ScZr6NbN8 (No. 225) by linear response in r²SCAN => r2SCAN electron-phonon coupling strength 1.07